{"compound": "layered perovskite In2La2BaO7", "system": "V_Ba center", "method": "r2SCAN with HSE06 band edges", "zero-phonon line energy E_ZPL for capture of an electron by the defect with charge -1 [eV]": 3.26, "Franck–Condon shift for electron capture at charge -1 [eV]": 1.09, "average vibrational quantum for electron capture by a centre of charge -1 [meV]": 44, "lower bound on the electron–phonon coupling strength (Huang–Rhys S) for electron capture at defect charge -1": 24.7, "classical electron capture barrier for charge state -1 [eV]": 1.07, "photoluminescence peak energy for radiative recombination of a conduction-band electron with the defect in charge state -1 [eV]": 2.17}
{"compound": "In2PtMo3Nb6(213)", "space_group": "P4_2/mmc", "method": "r²SCAN", "surface energy per unit area [J m-2]": 2.16}
{"compound": "Ba2SH2", "space_group": "P-3m1", "system": "As_S center, 1 out of 6", "method": "r²SCAN", "energy of substitution [eV]": 3.32}
{"compound": "In6AgRhBa2", "space_group": "P-3m1", "method": "r²SCAN", "interband part of Im ε(ω) at a photon energy of 0.5 eV": 72, "interband part of Im ε(ω) at a photon energy of 0.75 eV": 45, "interband part of Im ε(ω) at a photon energy of 1 eV": 29, "interband part of Im ε(ω) at a photon energy of 1.25 eV": 27, "interband part of Im ε(ω) at a photon energy of 1.5 eV": 18, "interband part of Im ε(ω) at a photon energy of 2 eV": 15}
{"compound": "Ga6NiMgCa2", "space_group": "P-3m1", "method": "r²SCAN", "spectral extent of optical hyperbolicity [eV]": 0.00, "average interband dielectric loss factor ε″ over the 800–2500 nm band": 39}
{"compound": "Ni6Fe5Si", "space_group": "C2/m", "method": "r²SCAN", "ρ_calc [g/cm³]": 8.21, "energy above the convex hull of competing phases [meV per atom]": 37, "cohesive energy per atom [eV per atom]": 4.83, "DOS at the Fermi level [per eV per atom]": 0.55}
{"compound": "PdNiCo4Y6", "space_group": "I4/mmm", "system": "uniaxial ε_[100] = +2.4%, ε_⊥ = 0", "method": "HSE06", "electronic density of states near the Fermi level (within about 0.4 eV) [states/eV per atom]": 0.475, "spin polarisation in the vicinity of the Fermi level [%]": 12.78, "max. atomic spin moment m_s [μ_B]": 1.627, "E_strained − E_unstrained [meV per atom]": 4.880, "uniaxial tensile stress (negative in compression) [GPa]": 2.862}
{"compound": "V4SrBaN8", "space_group": "P-31m", "system": "calculated at 600 K", "method": "r²SCAN", "median free path of the heat carriers [nm]": 15, "median velocity of the phonons responsible for heat conduction [km/s]": 3.0, "median lifetime of heat-carrying phonons [ps]": 5.5}
{"compound": "Ca2CoCu3Ge4", "space_group": "P-4m2", "method": "r²SCAN", "Ge 4p orbital occupancy per atom": 3.4, "occupied Ge 4p band centre relative to E_F [eV]": -3.15}
{"compound": "Cr5B", "space_group": "Cmcm", "method": "r²SCAN", "maximum magnetic moment on an individual atom [μ_B]": 2.39, "saturation magnetisation μ_0M_s [T]": 0.00, "magnitude of the spin polarisation P at the Fermi energy [%]": 0.00, "energetic preference for ferromagnetism over the lowest-lying alternative ordering [meV per magnetic atom]": -189}
{"compound": "Mg2Ca", "space_group": "P6_3/mmc", "method": "r²SCAN", "electrical resistivity along the a axis at room temperature [μΩ·cm]": 13, "c-axis resistivity at room temperature [μΩ·cm]": 12}
{"compound": "Sb (0001) on orthorhombic perovskite-type SrSnO3 (001)", "method": "r2SCAN+rVV10", "remark": "this method failed a lab check: a work of adhesion's change between two substrates", "ideal work of separation [J m-2]": 0.560, "metal–substrate work of adhesion W_a (not exceeding 2σ_metal) [J m-2]": 0.565}
{"compound": "Y4NSe2S", "space_group": "P2/m", "method": "r²SCAN", "ħω_p [eV]": 3.20, "root-mean-square Fermi velocity [×10⁵ m/s]": 4.85, "ρ_0λ product [×10⁻¹⁶ Ω m²]": 25.1, "lowest free-carrier plasma energy [eV]": 2.31, "maximum plasma frequency [eV]": 3.67, "best-axis ρλ [×10⁻¹⁶ Ω m²]": 20.4}
{"compound": "Cu5Se4O12Cl2", "space_group": "P2_1/c", "method": "r²SCAN", "Se–O nearest-neighbor distance [Å]": 1.69, "Cu–O nearest-neighbor distance [Å]": 1.90, "Cu–Cl nearest-neighbor distance [Å]": 2.29}
{"compound": "RbSmSe2 (10-14)/Li2AgSb (110) interface", "method": "r2SCAN+rVV10", "ideal work of separation [J m-2]": 0.59, "minimum interfacial distance [Å]": 2.47, "interface dipole potential step ΔV [eV]": -0.32}
{"compound": "Zr2S3", "space_group": "R-3", "method": "r²SCAN", "ħω_p [eV]": 2.92, "root-mean-square Fermi velocity [×10⁵ m/s]": 4.23, "ρ_0λ product [×10⁻¹⁶ Ω m²]": 25.1, "lowest free-carrier plasma energy [eV]": 1.47, "maximum plasma frequency [eV]": 3.42, "best-axis ρλ [×10⁻¹⁶ Ω m²]": 18.4}
{"compound": "SnCdPb2Se4", "space_group": "Cmmm", "method": "PET-MAD-S 1.6 (machine-learned potential)", "compression modulus [GPa]": 51}
{"compound": "rubidium gallium tetrachloride", "space_group": "Pnma", "method": "r2SCAN+rVV10", "E above hull [meV per atom]": 0.0, "cohesive energy per atom [eV per atom]": 3.32, "ρ_calc [g/cm³]": 2.79}
{"compound": "LiZn2ScO4", "space_group": "I-42m", "system": "on the lattice of LiZn2AlO4", "method": "PBEsol", "remark": "without LO-TO splitting", "ω_max(Γ) [cm^-1]": 635}
{"compound": "Ta3LaO9", "space_group": "Pnma", "system": "V_O center, defect on 8d at 0.03, 0.03, 0.16, under the growth conditions where it forms most easily", "method": "r2SCAN with HSE06 band edges", "formation energy for E_F in the middle of the band gap [eV]": -2.23}
{"compound": "NbHf2Ca3N6", "space_group": "C2/m", "method": "r²SCAN", "interband part of Im ε(ω) at a photon energy of 3 eV": 8.5, "interband part of Im ε(ω) at a photon energy of 5 eV": 4.3}
{"compound": "GaTeS3", "space_group": "P2_1/c", "system": "calculated at 300 K", "method": "r2SCAN+rVV10", "median v_g of heat-carrying phonons along the direction of lowest κ [km/s]": 1.1, "median heat-carrier lifetime in the least thermally conductive direction [ps]": 8.1}
{"compound": "HfMoSb4", "space_group": "Cm", "system": "(010) surface, 5.4 Å film", "method": "r2SCAN+SOC", "remark": "doubtful: it includes the strain energy of another functional's geometry", "surface energy per unit area [J m-2]": 1.23}
{"compound": "IrY3Si3", "space_group": "C2/m", "method": "r²SCAN", "Y 4d orbital occupancy per atom": 2.2, "occupied Y 4d band centre relative to E_F [eV]": -2.29, "Ir 5d orbital occupancy per atom": 8.1, "occupied Ir 5d band centre relative to E_F [eV]": -3.40, "Si 3p orbital occupancy per atom": 2.9, "occupied Si 3p band centre relative to E_F [eV]": -3.16}
{"compound": "NaCl (100)/La3TaO7 (100) interface", "method": "r2SCAN+rVV10", "ideal work of separation [J m-2]": 0.833, "minimum interfacial distance [Å]": 2.21, "interface dipole potential step ΔV [eV]": 2.69}
{"compound": "Cd3SnS4", "space_group": "P4/mmm", "system": "Se substituting for S (next to 5 Cd and 1 Sn), 1 in 16", "method": "HSE06", "electronic density of states near the Fermi level (within about 0.4 eV) [states/eV per atom]": 0.062}
{"compound": "P21/m NbSe3(001) on Fd-3m Gd2Ti2O7(110)", "method": "r2SCAN+rVV10", "minimum interfacial distance [Å]": 1.97, "interface dipole potential step ΔV [eV]": 1.56}
{"compound": "CdZn4Se3Te2", "space_group": "Cm", "system": "+1.6% biaxial strain in the (001) plane, other dimensions held", "method": "HSE06", "conduction-band effective mass [m_e]": 0.11}
{"compound": "La2SbTe", "space_group": "R-3m", "method": "r2SCAN+rVV10", "occupied Sb 5p band centre relative to E_F [eV]": -2.45, "Te 5s orbital occupancy per atom": 1.6, "occupied Te 5s band centre relative to E_F [eV]": -12.09, "Te 5p orbital occupancy per atom": 4.4, "occupied Te 5p band centre relative to E_F [eV]": -3.86}
{"compound": "CdPrSbO", "space_group": "P4/nmm", "method": "r2SCAN shifted to the HSE06 gap", "RI at 589 nm (polarization ⊥ c)": 4.18, "n (E ∥ c, λ = 589 nm)": 3.81}
{"compound": "ZnNiPt2(100)", "space_group": "I4/mmm", "system": "film thickness 9.7 Å", "method": "HSE06", "remark": "doubtful", "electron work function [eV]": 4.67}
{"compound": "HPO3", "space_group": "P21/c", "method": "r2SCAN+rVV10", "H–O nearest-neighbor distance [Å]": 1.03, "P–O nearest-neighbor distance [Å]": 1.47}